r2SCAN, with independent particles run on rhombohedral Ba2Ta6Nb9O32 (R-3, rhombohedral), gap: HSE06, wavelength: 248, period: 100, width: 30, height: 150 finished: index of refraction of the film at 248 nm = 2.89, film k at 248 nm = 1.32